| crystal | space group | method | result |
|---|---|---|---|
| LiRhF6 | R-3, No. 148 | r²SCAN | shear modulus 18.5 GPa; Young's modulus 43.3 GPa; Poisson ratio 0.17; density 3.87 g/cm³; hydrostatic bulk modulus 20.5 GPa; universal anisotropy index 0.87 |
| Sr2Ca3Rh2 | C2/m, No. 12 | r²SCAN | shear modulus 15.0 GPa; Young's modulus 38.7 GPa; Poisson ratio 0.29; density 3.91 g/cm³; hydrostatic bulk modulus 28.2 GPa; universal anisotropy index 1.2 |
| In2W2O7 | P21/c | r2SCAN+U+rVV10 | shear modulus 24 GPa; Young's modulus 63 GPa |
| Ca2CuP2 | C2/m | r²SCAN | shear modulus 43.8 GPa; Young's modulus 108 GPa; Poisson ratio 0.24; density 3.39 g/cm³; hydrostatic bulk modulus 68.1 GPa; universal anisotropy index 0.84 |
| Ca5Cu2Ga | I4/mcm, No. 140 | r²SCAN | shear modulus 16.5 GPa; Young's modulus 42.6 GPa; Poisson ratio 0.29; density 3.01 g/cm³; hydrostatic bulk modulus 33.9 GPa; universal anisotropy index 0.27 |
| FeCo4Ni7 | P-1 | r²SCAN | shear modulus 104 GPa; Young's modulus 268 GPa |
| In6AsO12 | R-3, No. 148 | r²SCAN | shear modulus 53.7 GPa; Young's modulus 141 GPa; Poisson ratio 0.31; density 6.99 g/cm³; hydrostatic bulk modulus 126 GPa; universal anisotropy index 0.29 |
| SrZn3Ga | I4mm | GGA-PBEsol | shear modulus 29 GPa; Young's modulus 76 GPa |